spinel ZnIn2O4 (Fd-3m) / an optimally tuned hybrid (PBE-based) / tuned short-range Hartree–Fock exchange fraction 23.2 % / WF spread Ω for the orbital used to tune the hybrid 1.41 Å²
Ba7SrTi8O24 (I4mm) / an optimally tuned hybrid (PBE-based) / tuned short-range Hartree–Fock exchange fraction 21.4 % / WF spread Ω for the orbital used to tune the hybrid 1.55 Å²
AgGa2AsP4 (I-42m) / an optimally tuned hybrid (PBE-based) / tuned short-range Hartree–Fock exchange fraction 18.7 % / WF spread Ω for the orbital used to tune the hybrid 2.32 Å²
Ba9Y2Si6O24 (R-3) / an optimally tuned hybrid (PBE-based) / tuned short-range Hartree–Fock exchange fraction 32.2 % / WF spread Ω for the orbital used to tune the hybrid 1.06 Å²
4H-SnSe2 (P63mc) / an optimally tuned hybrid (PBE-based) / tuned short-range Hartree–Fock exchange fraction 21.2 % / WF spread Ω for the orbital used to tune the hybrid 5.76 Å²